First-principles data

Task: estimate the r²SCAN+rVV10 result for RbAg3TiSe4 (P-43m).
Answer: field gradient Vzz (Rb) 0.00 ×10²¹ V/m², field gradient Vzz (Ag) -4.20 ×10²¹ V/m², field gradient's asymmetry (Ag) 0.00, field gradient Vzz (Ti) 0.00 ×10²¹ V/m², field gradient Vzz (Se) -9.23 ×10²¹ V/m² and field gradient's asymmetry (Se) 0.00